First-principles data

According to HSE06 hybrid DFT, Al on Zn's site in CsHoZnTe3 [Cmcm] (remark: further charges may be stable; 4f levels left out) has an ε(+1/-1) − Ev of 1.96 eV and an Ec − ε(+1/-1) of 0.11 eV. At the HSE06 hybrid DFT level, F on O's site in KF·2H2O [Pmc21] (site 2b at 0.5 0.21 0.6) shows an ε(+1/-1) − Ev of 4.61 eV and an Ec − ε(+1/-1) of 2.66 eV. At the HSE06 hybrid DFT level, S at the O position next to a Ga interstitial in monoclinic Ga2O3 (remark: S_O–Ga_i(+7) may not be converged; S_O–Ga_i(+5) may not be converged) shows an ε(+7/+5) − Ev of 0.41 eV and an Ec − ε(+7/+5) of 3.77 eV. At the r2SCAN meta-GGA level, Au on Si's site next to interstitial O in diamond cubic Si [Fd-3m] shows an ε(+1/0) − Ev of 0.14 eV and an ε(0/-1) − Ev of 0.53 eV. According to HSE06 hybrid DFT, Sr at the Ga position in GaN has an ε(+1/0) − Ev of 0.11 eV, an Ec − ε(+1/0) of 3.08 eV, an ε(0/-1) − Ev of 0.96 eV and an Ec − ε(0/-1) of 2.24 eV. According to r2SCAN with HSE06 band edges, an O interstitial in SrCa5O6 [#12] has an ε(0/-2) − Ev of 3.23 eV and an Ec − ε(0/-2) of 1.96 eV. At the r2SCAN with HSE06 band edges level, interstitial O in Sr2PO3N [Pnma] shows an ε(0/-2) − Ev of 2.98 eV and an Ec − ε(0/-2) of 2.27 eV. At the DD-RSH-CAM level, an O vacancy defect in Ba3V2O8 [#166] (site 6c at 0 0 0.33) (remark: further charges may be stable) shows an ε(+2/+1) − Ev of 3.82 eV, an Ec − ε(+2/+1) of 3.40 eV, an ε(+1/0) − Ev of 4.79 eV and an Ec − ε(+1/0) of 2.43 eV.